Computed values

Ti5NbSn2 (I4/mmm, No. 139) by r²SCAN => avg. Bader vol. (Ti) 13.7 Å3, avg. Bader vol. (Nb) 21.6 Å3, avg. Bader vol. (Sn) 26.9 Å3
AcOsAl4Si2 (P4/mmm) by r²SCAN => avg. Bader vol. (Ac) 24.2 Å3, avg. Bader vol. (Os) 41.7 Å3, avg. Bader vol. (Al) 8.0 Å3, avg. Bader vol. (Si) 27.1 Å3
NaSCN·2H2O (C2/c, No. 15) by r2SCAN+rVV10 => avg. Bader vol. (Na) 8.6 Å3, avg. Bader vol. (C) 11.6 Å3, avg. Bader vol. (O) 20.0 Å3, avg. Bader vol. (N) 21.4 Å3, avg. Bader vol. (H) 2.3 Å3, avg. Bader vol. (S) 27.6 Å3
CoNi8Ir2 (C2/m) by r²SCAN => avg. Bader vol. (Co) 10.6 Å3, avg. Bader vol. (Ni) 10.4 Å3, avg. Bader vol. (Ir) 15.5 Å3
MgMnPt2 (I4/mmm, No. 139) by r²SCAN => avg. Bader vol. (Mg) 5.0 Å3, avg. Bader vol. (Mn) 10.9 Å3, avg. Bader vol. (Pt) 22.3 Å3
Cs2Co3ScF12 (P-1, No. 2) by r2SCAN+U => avg. Bader vol. (Cs) 38.7 Å3, avg. Bader vol. (Co) 8.4 Å3, avg. Bader vol. (Sc) 8.0 Å3, avg. Bader vol. (F) 14.9 Å3
Sr3Pt2Ge2 (Immm, No. 71) by r²SCAN => avg. Bader vol. (Sr) 20.7 Å3, avg. Bader vol. (Pt) 37.4 Å3, avg. Bader vol. (Ge) 24.4 Å3
Zr4IrGa (I422, No. 97) by r²SCAN => avg. Bader vol. (Zr) 18.5 Å3, avg. Bader vol. (Ir) 26.1 Å3, avg. Bader vol. (Ga) 20.3 Å3
Sr4Zn2AlSi5 (P-6m2, No. 187) by r²SCAN => avg. Bader vol. (Sr) 19.9 Å3, avg. Bader vol. (Zn) 21.1 Å3, avg. Bader vol. (Al) 14.5 Å3, avg. Bader vol. (Si) 30.2 Å3
Zr3Ti (Pmmn, No. 59) by r²SCAN => avg. Bader vol. (Zr) 23.1 Å3, avg. Bader vol. (Ti) 18.3 Å3
Fe2Rh5Ir2 (P-1, No. 2) by r²SCAN => avg. Bader vol. (Fe) 9.8 Å3, avg. Bader vol. (Rh) 14.1 Å3, avg. Bader vol. (Ir) 16.0 Å3
Rb2CuZn3F12 (P21/m, No. 11) by r²SCAN => avg. Bader vol. (Rb) 28.8 Å3, avg. Bader vol. (Cu) 6.9 Å3, avg. Bader vol. (Zn) 7.9 Å3, avg. Bader vol. (F) 14.3 Å3